Crystal & Space group & System & Functional & Result \\
\hline
MgMnHfSe4 & Imma & - & r²SCAN & phonon entropy S$_{ph}$(50 K) 37.8 J/(mol K); phonon entropy S$_{ph}$(100 K) 102.2 J/(mol K); phonon entropy S$_{ph}$(200 K) 200.2 J/(mol K); phonon entropy S$_{ph}$(298 K) 265.3 J/(mol K); phonon entropy S$_{ph}$(600 K) 383.6 J/(mol K); phonon entropy S$_{ph}$(1000 K) 472.5 J/(mol K) \\
Ba3Th2PuN6 & No. 12 & - & r²SCAN & energy above the convex hull 47 meV/atom; cohesive energy per atom 5.47 eV/atom; DOS at the Fermi level 0.014 per eV per atom; Sommerfeld parameter γ from the bare DOS at E$_{F}$ 0.4 mJ/(mol K²); ρ 8.64 g/cm^3; formation energy E$_{f}$ calculated with spin–orbit coupling (SOC) -1.319 eV/atom \\
CeRhIn & P$\bar{6}$2m & - & r²SCAN & energy above the convex hull 34 meV/atom; cohesive energy per atom 4.72 eV/atom; DOS at the Fermi level 1.54 per eV per atom; Sommerfeld parameter γ from the bare DOS at E$_{F}$ 10.92 mJ/(mol K²); ρ 8.88 g/cm^3 \\
Zr$_{3}$Co$_{2}$In$_{3}$ & P$\bar{6}$2m & - & PBEsol+DMFT & Sommerfeld constant 11.232 mJ/(mol K²) \\
LiYPt$_{2}$Ge$_{2}$ & P$\bar{3}$m1 & - & r²SCAN & energy above the convex hull 8 meV/atom; cohesive energy per atom 5.07 eV/atom; DOS at the Fermi level 0.47 per eV per atom; Sommerfeld parameter γ from the bare DOS at E$_{F}$ 6.66 mJ/(mol K²); ρ 9.95 g/cm^3; formation energy E$_{f}$ calculated with spin–orbit coupling (SOC) -0.922 eV/atom \\
SrPdC$_{4}$ & P6/mmm & - & r²SCAN, harmonic, at constant volume & lattice specific heat at 298 K in the harmonic approximation (r2SCAN) 85.2 J/(mol K) \\
RuGe & Pm$\bar{3}$m & - & r²SCAN & energy above the convex hull 57 meV/atom; cohesive energy per atom 5.30 eV/atom; DOS at the Fermi level 0.18 per eV per atom; Sommerfeld parameter γ from the bare DOS at E$_{F}$ 0.86 mJ/(mol K²); ρ 10.58 g/cm^3 \\
Hf5AlRh4 & P4/mmm & at 6 GPa & PBEsol+DMFT & Sommerfeld constant 18.45 mJ/(mol K²) \\
SrCa2GaN & P4/mmm & - & r²SCAN+rVV10 & energy above the convex hull 92 meV/atom; cohesive energy per atom 3.51 eV/atom; DOS at the Fermi level 0.43 per eV per atom; Sommerfeld parameter γ from the bare DOS at E$_{F}$ 5.10 mJ/(mol K²); ρ 3.42 g/cm^3 \\
CsK2Te2 & P21/m & - & r²SCAN+rVV10 & energy above the convex hull 79 meV/atom; cohesive energy per atom 2.62 eV/atom; DOS at the Fermi level 0.05 per eV per atom; Sommerfeld parameter γ from the bare DOS at E$_{F}$ 0.60 mJ/(mol K²); ρ 3.37 g/cm^3; formation energy E$_{f}$ calculated with spin–orbit coupling (SOC) -1.092 eV/atom \\
α-Cu$_{3}$V$_{2}$O$_{8}$ & P$\bar{1}$ & - & harmonic phonons in HSE06 (with PBEsol+U's Born charges) & HSE06 vibrational entropy S$_{vib}$ at 298 K 259 J/(mol K); HSE06 harmonic constant-volume heat capacity C$_{V}$ at 298 K 238 J/(mol K); HSE06 ratio of the top to the bottom of the first phonon gap (1 if gapless) 1.02; HSE06 highest zone-center phonon frequency without the non-analytical correction 941 cm⁻¹; largest imaginary phonon frequency (HSE06, given as negative, 0 if none) 0 cm⁻¹; lowest HSE06 optical phonon frequency at Γ (negative if imaginary) 83 cm⁻¹ \\
Ni$_{2}$IrZn$_{6}$ & P$\bar{3}$m1 & - & r²SCAN & energy above the convex hull 93 meV/atom; cohesive energy per atom 2.97 eV/atom; DOS at the Fermi level 0.45 per eV per atom; Sommerfeld parameter γ from the bare DOS at E$_{F}$ 9.45 mJ/(mol K²); ρ 10.09 g/cm^3; formation energy E$_{f}$ calculated with spin–orbit coupling (SOC) -0.155 eV/atom \\
As2Te2S & P-1 & - & r²SCAN+rVV10 & phonon entropy S$_{ph}$(50 K) 42.5 J/(mol K); phonon entropy S$_{ph}$(100 K) 92.0 J/(mol K); phonon entropy S$_{ph}$(200 K) 162.0 J/(mol K); phonon entropy S$_{ph}$(298 K) 208.0 J/(mol K); phonon entropy S$_{ph}$(600 K) 292.5 J/(mol K); phonon entropy S$_{ph}$(1000 K) 355.5 J/(mol K) \\
WRuZn & P4/nmm & - & r²SCAN & energy above the convex hull 66 meV/atom; cohesive energy per atom 5.32 eV/atom; DOS at the Fermi level 0.27 per eV per atom; Sommerfeld parameter γ from the bare DOS at E$_{F}$ 1.89 mJ/(mol K²); ρ 13.46 g/cm^3; formation energy E$_{f}$ calculated with spin–orbit coupling (SOC) -0.071 eV/atom \\
Fr$_{3}$V$_{2}$Br$_{9}$ & P6$_{3}$/mmc & - & r²SCAN+U+rVV10 & phonon entropy S$_{ph}$(50 K) 154 J/(mol K); phonon entropy S$_{ph}$(100 K) 321 J/(mol K); phonon entropy S$_{ph}$(200 K) 533 J/(mol K); phonon entropy S$_{ph}$(298 K) 668 J/(mol K); phonon entropy S$_{ph}$(600 K) 907 J/(mol K); phonon entropy S$_{ph}$(1000 K) 1085 J/(mol K) \\
Ba$_{2}$SrCaSe$_{4}$ & P2/m & - & r²SCAN+rVV10 & phonon entropy S$_{ph}$(50 K) 45.6 J/(mol K); phonon entropy S$_{ph}$(100 K) 133.6 J/(mol K); phonon entropy S$_{ph}$(200 K) 255.2 J/(mol K); phonon entropy S$_{ph}$(298 K) 332.0 J/(mol K); phonon entropy S$_{ph}$(600 K) 468.8 J/(mol K); phonon entropy S$_{ph}$(1000 K) 570.4 J/(mol K) \\